Simulation summary

- Pr3GaGe3(110) surface (space group Imm2): r2SCAN meta-GGA surface energy σ 0.91 J m⁻²
- ScFeRuSi2 (space group I-4m2): r2SCAN meta-GGA ratio of absorption cross-section to particle volume for a small sphere suspended in water at wavelengths of 400 to 700 nm 16 μm²/μm³, ratio of absorption cross-section to particle volume for a small sphere suspended in water at wavelengths of 700 to 1350 nm 4.7 μm²/μm³
- Pt2AuIn (space group P4/mmm): HSE06 hybrid DFT calculated band-gap energy 0.00 eV
- Ba2ZnSb2 (space group Ibam), barium on the zinc site, under the most favorable growth conditions for the defect: r2SCAN+rVV10 with HSE06 band edges defect formation energy of the 0 charge state for E_F at the valence band edge 1.82 eV
- ordered ZnSe0.8S0.2 (space group P3m1): r2SCAN + SOC intrinsic Seebeck coefficient along the a axis at 900 K -675 uV/K
- Zr2Ru5GeSi2 (space group P4/mbm): r2SCAN meta-GGA number of electrons in occupied 4p states per Ge atom 2.7, occupied Ge 4p band centre relative to E_F -4.09 eV, number of electrons in occupied 3p states per Si atom 2.6, occupied Si 3p band centre relative to E_F -4.74 eV
- X2-Y2SiO5 (space group C2/c), Si vacancy: r2SCAN with HSE06 band edges ZPL (e⁻ capture at q = -3) 3.38 eV, lattice relaxation energy for electron capture by the -3 charge state 1.00 eV, average phonon energy for electron capture in charge state -3 57 meV, lower bound on the Huang–Rhys factor S for electron capture in charge state -3 17.6, classical electron capture barrier ΔE_b (initial charge -3) 1.43 eV, peak emission energy E_em for electron capture at charge -3 (if radiative) 2.38 eV
- Sn4(PO4)3 (space group R3c): r2SCAN meta-GGA avg. Bader charge (Sn) 1.57 e, avg. Bader charge (P) 3.88 e, avg. Bader charge (O) -1.49 e